hybrid DFT (HSE06) predicts that BaCeCl4 [C2/c] has a computed lowest direct bandgap of 0.97 eV.
G0W0@PBE gives triclinic Ba₂B₁₀O₁₇ [P1̄, #2] (at the r²SCAN equilibrium geometry) a computed lowest direct bandgap of 8.86 eV.
GW (G0W0@r2SCAN) gives Sr3Al2P4 [C2/c] a computed lowest direct bandgap of 2.35 eV, a QP renormalization factor Z_VBM of 0.76, a quasiparticle weight at the conduction band minimum of 0.79, a computed band gap in the presence of spin-orbit coupling of 2.35 eV and a computed direct band gap with SOC of 2.35 eV.
hybrid DFT (HSE06) gives rhombohedral Y₃In₃USe₈ [R3̄m, #166] a computed lowest direct bandgap of 1.28 eV.